diamond-cubic C, Bi–vacancy pair moving on the C sublattice, charge state -1 by HSE06 (remark: r2SCAN's barrier changed by -0.99 eV from the smaller supercell to the larger, so it may not be converged in the cell's size) → 3D migration energy barrier Em 10.65 eV, energy of the highest-lying transition state in which the impurity atom moves 10.65 eV
YF3 in Pnma, Fe migration by the interstitial mechanism, orthorhombic, charge +3, unpaired electrons: 5 by r2SCAN → migration barrier height along [0 1 0] 1.73 eV, upper bound on the 3D migration barrier 2.20 eV
Zn8TeSe7 in F-43m, Zn migration by the vacancy mechanism, charge: 2, path: the easiest by HSE06 on a learned potential's paths → Em 1.20 eV
zircon-type HfSiO₄, B hopping between interstitial positions, charge state +3 by CCSD(T) embedded in RPA+ (remark: this method missed its lab check) → E_mig for diffusion along [0 0 1] 0.59 eV
CdTe in F-43m, In migration by the vacancy mechanism, zinc-blende, on Cd's site, paired with a vacancy of Cd, charge -1 by r2SCAN → 3D migration energy barrier Em 1.29 eV, energy of the highest-lying transition state in which the impurity atom moves 1.29 eV
hcp Ag in P6₃/mmc, Ag diffusion via vacancies, path: the easiest by r²SCAN on a learned potential's paths → Em 0.56 eV
wurtzite GaN, Zn hopping between interstitial positions, charge state +2 by r2SCAN (remark: this method missed its lab check) → barrier height for (0 0 1) in-plane migration 1.08 eV
wurtzite BeO, B hopping between interstitial positions, charge state +3 by HSE06 (remark: r2SCAN's barrier changed by +0.32 eV from the smaller supercell to the larger, so it may not be converged in the cell's size) → 3D migration energy barrier Em 1.77 eV
La2O3, B migration by the interstitial mechanism, hexagonal, charge +3 by HSE06 (remark: The lowest form's or the saddle's largest moves, in the smaller cell and then in HSE06, add up to over 0.8 Å, so HSE06's value is less sure; this method missed its lab check) → barrier height for (0 0 1) in-plane migration 1.17 eV
rutile GeO₂, Sn–vacancy pair moving on the Ge sublattice, charge state -4 by HSE06 → migration barrier height along [0 0 1] 2.97 eV, energy of the highest-lying transition state in which the impurity atom moves 2.97 eV
zinc blende GaSb, P hopping between interstitial positions, charge state +1 by r2SCAN → 3D migration energy barrier Em 0.63 eV
ordered zinc blende Si₀.₅Ge₀.₅, S hopping between interstitial positions, charge state 0 by HSE06 (remark: The program warned of excitonic_instability at the lowest form or on the highest hop, so an electronic state may not be the lowest; At the highest saddle the closed shell isn't the lowest electronic state) → 3D migration energy barrier Em 1.82 eV
diamond-cubic Si, Ti hopping between interstitial positions, charge state +1, unpaired electrons: 3 by r2SCAN → energy barrier for migration in three dimensions 1.96 eV
polar orthorhombic HfO₂, Be hopping between interstitial positions, charge state +2 by r2SCAN → migration barrier height along [0 0 1] 0.85 eV, Em in the (0 1 0) plane (upper bound) 1.23 eV, upper bound on the 3D migration barrier 2.81 eV
zinc blende GaAs, Mo hopping between interstitial positions, charge state +2, unpaired electrons: 2 by HSE06 (remark: If the spin changes on the way, to 4 unpaired electrons, the barrier in r2SCAN could be as low as 1.17 eV; If the spin changes on the way, to 4 unpaired electrons, the barrier in HSE06 could be as low as 1.20 eV) → energy barrier for migration in three dimensions 1.53 eV
tetragonal TiSrO₃, Be hopping between interstitial positions, charge state +2 by HSE06 (remark: this method missed its lab check) → energy barrier for migration in three dimensions 1.31 eV